## Ca6Ag5In in Cmmm
r2SCAN results
mean Bader basin volume (Ca): 15.2 Å³
mean Bader basin volume (Ag): 35.4 Å³
mean Bader basin volume (In): 39.2 Å³

## ScIrPtGa in No. 47
r2SCAN results
mean Bader basin volume (Sc): 9.1 Å³
mean Bader basin volume (Ir): 20.3 Å³
mean Bader basin volume (Pt): 20.3 Å³
mean Bader basin volume (Ga): 12.2 Å³

## Y6SnTe2Se3 in No. 12
r²SCAN+rVV10 results
mean Bader basin volume (Y): 16.7 Å³
mean Bader basin volume (Sn): 40.3 Å³
mean Bader basin volume (Te): 39.6 Å³
mean Bader basin volume (Se): 32.5 Å³

## K2UTe3 in No. 12
r²SCAN+rVV10 results
mean Bader basin volume (K): 22.4 Å³
mean Bader basin volume (U): 23.4 Å³
mean Bader basin volume (Te): 51.9 Å³

## CsCuHgF6 in No. 74
r2SCAN results
mean Bader basin volume (Cs): 35.9 Å³
mean Bader basin volume (Cu): 6.9 Å³
mean Bader basin volume (Hg): 18.2 Å³
mean Bader basin volume (F): 14.5 Å³

## CaMgSc4S8 in No. 160
r2SCAN results
mean Bader basin volume (Ca): 14.8 Å³
mean Bader basin volume (Mg): 5.8 Å³
mean Bader basin volume (Sc): 10.8 Å³
mean Bader basin volume (S): 32.1 Å³

## BaSrLaBiO6 in P222
r2SCAN results
mean Bader basin volume (Ba): 24.3 Å³
mean Bader basin volume (Sr): 18.2 Å³
mean Bader basin volume (La): 17.8 Å³
mean Bader basin volume (Bi): 12.4 Å³
mean Bader basin volume (O): 15.6 Å³

## Mg2NiGa2 in No. 12
r2SCAN results
mean Bader basin volume (Mg): 6.8 Å³
mean Bader basin volume (Ni): 20.3 Å³
mean Bader basin volume (Ga): 25.7 Å³

## MnPd4Sb in No. 12
r2SCAN results
mean Bader basin volume (Mn): 11.1 Å³
mean Bader basin volume (Pd): 16.8 Å³
mean Bader basin volume (Sb): 17.2 Å³

## InGa2MoO6 in No. 15
r²SCAN+U results
mean Bader basin volume (In): 11.4 Å³
mean Bader basin volume (Ga): 8.8 Å³
mean Bader basin volume (Mo): 12.6 Å³
mean Bader basin volume (O): 13.3 Å³

## MgZnNi4O8 in No. 12
r²SCAN+U results
mean Bader basin volume (Mg): 4.6 Å³
mean Bader basin volume (Zn): 8.7 Å³
mean Bader basin volume (Ni): 7.7 Å³
mean Bader basin volume (O): 12.1 Å³

## CaLa2YBi4 in No. 10
r²SCAN+rVV10 results
mean Bader basin volume (Ca): 15.3 Å³
mean Bader basin volume (La): 25.0 Å³
mean Bader basin volume (Y): 18.2 Å³
mean Bader basin volume (Bi): 47.9 Å³